r2SCAN predicts that the Ba-In compound Ba$_{4}$In$_{3}$ [R$\bar{3}$m] has an energy above hull of 60 meV/atom, a cohesive energy of 2.65 eV/atom, a states at Fermi level of 0.50 per eV per atom, an unenhanced Sommerfeld coefficient of 8.19 mJ/(mol K²) and a density of 4.81 g/cm³. r2SCAN predicts that the zirconium indium silicide Zr$_{4}$InSi [P4/mcc] has an energy above hull of 63 meV/atom, a cohesive energy of 5.50 eV/atom, a states at Fermi level of 0.81 per eV per atom, an unenhanced Sommerfeld coefficient of 11.40 mJ/(mol K²) and a density of 6.64 g/cm³. r2SCAN gives Sr3InGe3 [C2/m] an energy above hull of 40 meV/atom, a cohesive energy of 3.40 eV/atom, a states at Fermi level of 0.18 per eV per atom, an unenhanced Sommerfeld coefficient of 2.94 mJ/(mol K²) and a density of 5.01 g/cm³. r2SCAN gives the V-Mo-Al compound V$_{2}$MoAl [P4$_{2}$/mmc] an energy above hull of 73 meV/atom, a cohesive energy of 4.84 eV/atom, a states at Fermi level of 0.86 per eV per atom, an unenhanced Sommerfeld coefficient of 8.08 mJ/(mol K²) and a density of 6.57 g/cm³. r2SCAN gives Fe2CuGa [I4/mmm] an energy above hull of 50 meV/atom, a cohesive energy of 4.09 eV/atom, a states at Fermi level of 0.35 per eV per atom, an unenhanced Sommerfeld coefficient of 3.28 mJ/(mol K²) and a density of 8.34 g/cm³. r2SCAN gives the Rh-Ir-Pt compound RhIrPt$_{2}$ [R3m] an energy above hull of 27 meV/atom, a cohesive energy of 5.98 eV/atom, a states at Fermi level of 1.44 per eV per atom, an unenhanced Sommerfeld coefficient of 13.56 mJ/(mol K²), a density of 19.43 g/cm³ and a formation energy with spin-orbit coupling of 0.001 eV/atom. r2SCAN gives Ir2ZrGa [I4/mmm] an energy above hull of 8 meV/atom, a cohesive energy of 6.53 eV/atom, a states at Fermi level of 0.23 per eV per atom, an unenhanced Sommerfeld coefficient of 2.16 mJ/(mol K²), a density of 14.33 g/cm³ and a formation energy with spin-orbit coupling of -0.810 eV/atom. r2SCAN predicts that Y4MgAl2 [R-3m] has an energy above hull of 81 meV/atom, a cohesive energy of 3.87 eV/atom, a states at Fermi level of 0.55 per eV per atom, an unenhanced Sommerfeld coefficient of 9.10 mJ/(mol K²) and a density of 3.81 g/cm³. r2SCAN predicts that CaPt6B4 [P-3m1] has an energy above hull of 84 meV/atom, a cohesive energy of 5.99 eV/atom, a states at Fermi level of 0.28 per eV per atom, an unenhanced Sommerfeld coefficient of 7.3 mJ/(mol K²), a density of 12.23 g/cm³ and a formation energy with spin-orbit coupling of -0.420 eV/atom. r2SCAN gives orthorhombic Rh2ZnB [Cmcm] an energy above hull of 0.0 meV/atom, a cohesive energy of 5.12 eV/atom, a states at Fermi level of 0.34 per eV per atom, an unenhanced Sommerfeld coefficient of 3.24 mJ/(mol K²) and a density of 9.90 g/cm³. r2SCAN gives Sc2CoSi2 [Pbam] an energy above hull of 94 meV/atom, a cohesive energy of 5.15 eV/atom, a states at Fermi level of 0.50 per eV per atom, an unenhanced Sommerfeld coefficient of 5.85 mJ/(mol K²) and a density of 4.31 g/cm³. r2SCAN+rVV10 predicts that Ba7AuBi2O2 [I4/mmm] has an energy above hull of 48 meV/atom, a cohesive energy of 4.08 eV/atom, a states at Fermi level of 0.05 per eV per atom, an unenhanced Sommerfeld coefficient of 1.6 mJ/(mol K²) and a density of 6.52 g/cm³.